PET-OMat-S (machine-learned potential) gives Ti$_4$CoCu$_3$ (No. 25) (remark: without LO-TO splitting) a highest Γ-point phonon frequency of 265 1/cm.
PET-OMAD-S (machine-learned potential) predicts that Ga$_3$Al$_2$N$_3$P$_2$ (No. 160) has a lowest Γ-point phonon frequency excluding acoustic modes (imaginary reported as negative) of 60.94 1/cm.
r2SCAN+rVV10 predicts that Mn$_2$Zn$_3$Sb$_4$ (No. 156) has a theoretical density of 6.40 g/cm3, an energy relative to competing phases of 60 meV atom⁻¹, a cohesive energy of 2.65 eV atom⁻¹ and a DOS at E$_F$ of 0.29 per eV per atom.
r2SCAN meta-GGA predicts that BaTbIO$_6$ (No. 149) (remark: 4f levels left out) has an energy above the ground-state hull of 1 meV atom⁻¹, a theoretical density of 5.65 g/cm3 and a formation energy with SOC of -2.054 eV atom⁻¹.
HSE06 hybrid DFT predicts that the Ag 3d5/2 core level of BaAgSeF (No. 129) has a binding energy relative to the valence band maximum of 365.45 eV.
r2SCAN+rVV10 gives CaY$_4$Te$_5$ (No. 87) a principal component of the electric field gradient at the calcium site of -0.41 ×10²¹ V/m², an asymmetry parameter of the electric field gradient at Ca of 0.00, a magnitude of the Ca quadrupole coupling constant of 0.400 MHz, a max. NQR freq. (Ca) of 0.086 MHz, a principal component of the electric field gradient at the yttrium site of -0.45 ×10²¹ V/m² and an asymmetry parameter of the electric field gradient at Y of 0.02.
r2SCAN meta-GGA gives MgRh$_4$Se$_8$ (No. 216) a formation enthalpy of -0.57 eV atom⁻¹.
r2SCAN meta-GGA predicts that Pd$_{12}$SnBi$_3$ (No. 123) has an unscreened intraband plasma energy of 3.65 eV, a minimum unscreened plasma energy over polarizations of 3.23 eV, an energy of the lowest plasmon mode of 20.39 eV, a LSPR quality factor −ε′/ε″ (λ = 633 nm) of 0.23, a solar absorptance at zero transmittance of 38 % and a visible transmittance T$_{vis}$ at a film thickness of 10 nm of 15 %.
AFQMC predicts that PbAl$_2$S$_4$ (No. 97) has a cohesive energy of 4.352 eV atom⁻¹.
r2SCAN meta-GGA gives Mg on Sn's site in rutile SnO2 (P42/mnm) a (1-/0) charge transition level above the VBM of 0.07 eV and a (2-/1-) charge transition level above the VBM of 0.59 eV.
r2SCAN meta-GGA gives Ni$_2$AuSe$_4$ (No. 2) a second-order elastic constant C$_{24}$ of 12.5 GPa, a second-order elastic constant C$_{25}$ of -3.7 GPa, a second-order elastic constant C$_{26}$ of 12.8 GPa, a second-order elastic constant C$_{34}$ of 18.0 GPa, a second-order elastic constant C$_{35}$ of -12.0 GPa and a second-order elastic constant C$_{36}$ of -2.1 GPa.
r2SCAN meta-GGA predicts that VRh$_2$Pd (No. 123) has a formation enthalpy of -0.30 eV atom⁻¹.
BEEF-vdW gives strontium zinc oxide (SrZnO$_2$) (No. 152) (remark: without LO-TO splitting) a highest Γ-point phonon frequency of 587 1/cm.
r2SCAN meta-GGA gives ErCr$_4$Al$_8$ (No. 139) a theoretical density of 4.69 g/cm3, an energy relative to competing phases of 0 meV atom⁻¹ and a DOS at E$_F$ of 0.29 per eV per atom.
r2SCAN+SOC gives La$_2$CoRu$_2$ (No. 71) a MAE density of 1.05 MJ/m³, a MAE of 0.69 meV per magnetic atom, a magnetocrystalline anisotropy field μ₀H_A of 8.4 T, a hardness parameter κ of 3.66, a theoretical (BH)_max of 20 kJ/m³ and a spin contribution to the magnetization of 0.31 T.
HSE06 hybrid DFT predicts that an aluminum-on-zinc substitution (next to 2 Ag, 2 Ti and 8 Zn) in TiAgZn$_6$ (No. 123) (1 in 24) has a substitutional energy of -0.08 eV.
r2SCAN meta-GGA predicts that ScHf$_4$Zn$_5$ (No. 123) has an average Bader volume of Sc of 12.0 Å³, an average Bader volume of Hf of 16.8 Å³ and an average Bader volume of Zn of 19.7 Å³.
r2SCAN+SOC gives Ti$_2$TaNb (No. 216) an orbital moment μ$_L$ of Ta for spins parallel to the a axis of -0.021 Bohr magnetons and an orbital moment μ$_L$ of Nb for spins parallel to the a axis of -0.024 Bohr magnetons.
r2SCAN meta-GGA gives AgAl(SeO4)2 (C2/m) a valence-band hole effective mass at an angle of 11° to c of 4.4 mₑ, a hole mass along the b-axis of 6.6 mₑ and a hole effective mass at 11° from the a* axis of 14 mₑ.
r2SCAN+rVV10 predicts that FrScPo$_2$ (No. 194) has a cell volume per atom of 38.8 Å3/atom.
DFT-LDA gives La$_2$In$_2$O$_2$Se$_3$S (No. 26) a harmonic average of the effective mass of holes over crystal directions of 1.401 mₑ.
r2SCAN meta-GGA gives Mn$_3$FeB$_4$ (No. 6) a shear modulus of elasticity of 189 GPa, a modulus of elasticity of 446 GPa, a Poisson's ratio ν of 0.18, a theoretical density of 6.62 g/cm3, a bulk modulus (K) of 229 GPa and an elastic anisotropy index Aᵁ of 0.22.
r2SCAN+rVV10 predicts that NiSb$_2$ (010) (Pnnm) deposited on BaCu$_4$S$_3$ (010) (Cmcm) (remark: this method failed a lab check: work of separation) has a work of separation of 0.580 J/m².
HSE06+SOC predicts that electrons in BaCu$_2$GeSeS$_3$ (No. 1) has a largest ratio of power factor to scattering time at 300 K of 2.7 ×10¹⁰ W/(m K² s), a largest ratio of power factor to scattering time at 600 K of 7.3 ×10¹⁰ W/(m K² s) and a largest ratio of power factor to scattering time at 900 K of 13 ×10¹⁰ W/(m K² s).
r2SCAN meta-GGA predicts that a Pr$_3$Mn$_4$Sn$_4$(100) slab (No. 71) (Pr$_3$Mn$_4$Sn$_4$-terminated, with Pr$_3$Mn$_4$Sn$_4$ beneath) has a vacuum work function of 3.88 eV.
r2SCAN+rVV10 predicts that amorphous Si80Ca20 oxynitride with 44% N (remark: a learned potential made the glass) has a mass per unit volume of 2.80 g/cm3.
r2SCAN+SOC gives holes in wurtzite InAs (P63mc) (remark: The undoped crystal's own electrons and holes change the coefficient by 10 μV/K or more up to 10¹⁸ per cm³ at 300 K, up to 10¹⁹ at 600 K and up to 10¹⁹ at 900 K, and the second set's often at heavier doping and lower temperature too. Those values, of which some even have their sign reversed, hang on the gap, and on giving electrons and holes the same relaxation time. r2SCAN usually makes a gap too narrow. HSE06 gives these bands a gap of 0.36 eV) a largest ratio of power factor to scattering time at 300 K of 4.8 ×10¹⁰ W/(m K² s), a largest ratio of power factor to scattering time at 600 K of 18 ×10¹⁰ W/(m K² s) and a largest ratio of power factor to scattering time at 900 K of 36 ×10¹⁰ W/(m K² s).
r2SCAN with hybrid band edges gives amorphous Al0.7Sm0.3O1.5 on SiGe (remark: a learned potential made the glass; this method failed its lab check; 4f levels left out) a conduction-edge offset (Al$_{0.7}$Sm$_{0.3}$O$_{1.5}$ relative to SiGe) of 2.265 eV and a valence-edge offset (hole barrier) of 3.437 eV.
r2SCAN+rVV10 gives K$_2$CaZrSe$_4$ (No. 10) (at 600 K) a frequency at 50% cumulative lattice thermal conductivity of 60 1/cm and a frequency at 90% cumulative lattice thermal conductivity of 131 1/cm.
HSE06+SOC gives the junction between Al$_{0.625}$Ga$_{0.375}$N and Al$_{0.9375}$Ga$_{0.0625}$N grown on AlN(0001) (remark: this method failed a lab check: barrier for holes) a ΔE$_v$ (Al$_{0.625}$Ga$_{0.375}$N relative to Al$_{0.9375}$Ga$_{0.0625}$N) of 0.275 eV.
r2SCAN meta-GGA gives ErCoC2 (Amm2) a λ$_e$-ph of 0.28, a proportion of the total e-ph coupling strength λ carried by the three lowest-lying branches of 20 %, a SC transition temperature with 4f magnetism ignored of 0.00 K, an anisotropic superconducting T$_c$ neglecting 4f magnetic moments of 0.00 K, a phonon-enhanced Sommerfeld coefficient of 4.4 mJ/(K² mol of formula units) and a total DOS at the Fermi level (both spins) of 0.36 per eV per atom.
HSE06 hybrid DFT gives a hafnium-on-aluminum substitution next to a lanthanum-on-aluminum substitution in sapphire (aluminium oxide) a binding energy for Fermi level in the middle of the gap (positive if bound) of 0.41 eV and a binding energy for neutral defects (positive if bound) of 0.56 eV.